First-principles data

Sc7ZrO4 (P1, no. 1) by phonons alone in r2SCAN, at 300 K → electron λ_mfp(300 K) 3.7 nm